Calculated properties

| Formula | Space group | Theory | Remark | Result |
|---|---|---|---|---|
| monoclinic ScIn<sub>2</sub>GaN<sub>4</sub> | C2/m | DFT (PBEsol) | - | cell volume V 183.4 Å³; number of formula units Z 2; volume per atom 11.47 Å³ |
| monoclinic ferrous oxide | C2/c | r2SCAN+U | - | unit cell volume 82.40 Å³; number of atoms in the cell 8 |
| tetragonal Y<sub>2</sub>PS | P4/mmm | SevenNet-0 (machine-learned potential) | - | cell volume (Z = 1) 88.10 Å³ |
| Si4CGe3 | P3m1 | DFT (r2SCAN) | - | unit cell volume 147.7 Å³; number of atoms in the cell 8 |
| Sr2TeBr2 | R-3m | r2SCAN+rVV10 | - | unit-cell volume (hexagonal axes) 551.9 Å³; number of atoms in the cell 15 |
| CsCl-type ScIr | - | DFT (r2SCAN) | - | unit cell volume 33.14 Å³; number of atoms in the cell 2; volume per atom 16.57 Å³ |
| rhombohedral strontium titanium oxide | R3m | DFT (r2SCAN) | - | unit cell volume (hexagonal axes) 179.4 Å³; number of atoms in the cell 15; volume per atom 11.96 Å³ |
| La₂NTl | Cmcm | DFT (r2SCAN) | - | unit cell volume 392.8 Å³; number of atoms in the cell 16; volume per atom 24.55 Å³ |
| B1 lanthanum monosulfide | - | DFT (PBEsol) | - | cell volume 195.7 Å³; number of atoms in the cell 8 |
| monoclinic zinc metasilicate | Cm | MACE-MPA-0 (machine-learned potential) | doubtful: it relaxed to a cell whose proportions differ from the given one's by over 8% | volume of the conventional unit cell 222.2 Å³; number of atoms in the cell 20; volume per atom 11.11 Å³ |
| tetragonal ZnBi<sub>2</sub> | P4<sub>1</sub>2<sub>1</sub>2 | hybrid DFT (HSE06) | - | volume of the conventional unit cell (Z = 8) 850.6 Å³; volume per atom 35.44 Å³ |
| Ti2Rh2Co3Ni | Fmmm | DFT (r2SCAN) | - | volume of the unit cell (Z = 4) 388.7 Å³; volume per atom 12.15 Å³ |